Simulation summary

Within MACE-MPA-0+D3(BJ) (machine-learned potential), TiSn3S3Se5 (space group P3m1) is found to have a unit cell volume of 281.2 Å³ and a number of formula units Z of 1.
Li$_3$Fe$_2$O$_5$ (space group C2/m, #12) was studied in r²SCAN+U, where its unit-cell volume (40 atoms) equals 350.8 Å³.
Within PBE0, DyAs (space group Fm$\bar{3}$m, #225) is found to have a cell volume V (8 atoms) of 195.6 Å³.
Within revPBE, hexagonal close-packed Ni is found to have a unit cell volume of 22.30 Å³ and a number of atoms in the cell of 2.
brookite TiO2 (space group Pbca) was studied in GFN1-xTB (tight binding), where its unit cell volume (Z = 8) equals 230.6 Å³.
Within DFT-r2SCAN, Sc$_2$ZnCdSn$_2$ (space group Amm2, #38) is found to have a unit cell volume of 253.9 Å³ and a number of formula units Z of 2.
Within DFT-r2SCAN, Al3Ga3Sb4As2 (space group P3m1) is found to have a volume of the unit cell of 324.2 Å³, a number of formula units Z of 1 and a volume per atom of 27.02 Å³.
Within DFT (LDA), monteponite (CdO) is found to have a volume of the unit cell (8 atoms) of 100.5 Å³.
Mn$_2$SnGe (space group P2$_1$/m, #11) was studied in DFT-r2SCAN, where its volume of the unit cell equals 1472 Å³, its number of formula units Z equals 20 and its volume per atom equals 18.40 Å³.
CoSb2-type RhP$_2$ was studied in DFT-r2SCAN, where its unit cell volume (Z = 4) equals 181.0 Å³ and its volume per atom equals 15.08 Å³.
rock-salt ScP (space group Fm-3m) was studied in DFT-r2SCAN, where its cell volume V equals 150.4 Å³ and its number of atoms in the cell equals 8.
KW$_2$SbO$_8$ (space group P1, #1) was studied in r²SCAN+rVV10, where its unit cell volume (Z = 4) equals 699.8 Å³.
Within DFT-HSE06, LaGdCo$_6$B$_4$ (space group P6/mmm, #191) (remark: doubtful) is found to have a conventional cell volume of 132.5 Å³ and a number of atoms in the cell of 12.
Within DFT-PBEsol, K3NbO2Se2 (space group Fmm2) is found to have a volume of the unit cell of 932.3 Å³, a number of atoms in the cell of 32 and a volume per atom of 29.13 Å³.
ordered Zr$_{0.5}$Ti$_{0.5}$N (space group C2, #5) was studied in DFT-PBEsol, where its cell volume equals 340.0 Å³ and its number of atoms in the cell equals 32.
Within vdW-DF2, InGaCl$_6$ (space group C2, #5) is found to have a unit cell volume of 425.8 Å³ and a number of formula units Z of 2.
Within r²SCAN+rVV10, InTaS$_3$I (space group P2$_1$, #4) is found to have a volume of the unit cell (Z = 4) of 658.8 Å³.
Sr$_{17}$O$_{16}$(O$_2$) (space group P$\bar{6}$m2, #187) was studied in DFT-r2SCAN, where its unit cell volume equals 1268 Å³ and its number of atoms in the cell equals 70.
Ca5Zn2Al (space group I4/mcm) was studied in DFT-r2SCAN, where its unit-cell volume (32 atoms) equals 954.2 Å³.
CaCd$_3$ (space group P6$_3$/mmc, #194) was studied in DFT-r2SCAN, where its unit cell volume (8 atoms) equals 193.8 Å³ and its volume per atom equals 24.23 Å³.
Within PET-OMat-S (machine-learned potential), gamma-MnS (space group P6$_3$mc, #186) (remark: not the ground state) is found to have a unit cell volume (Z = 2) of 90.37 Å³.
NaHg$_2$ (space group P6/mmm, #191) was studied in CHGNet 0.3.0 (machine-learned potential), where its unit cell volume (Z = 1) equals 79.38 Å³ and its volume per atom equals 26.46 Å³.
Within r²SCAN+rVV10, Co$_2$VSi$_3$ (space group P$\bar{4}$m2, #115) is found to have a unit cell volume (Z = 1) of 76.83 Å³.
ZnAlAsS (space group R3m, #160) was studied in r²SCAN+rVV10, where its conventional cell volume (hexagonal axes) equals 253.0 Å³ and its number of atoms in the cell equals 12.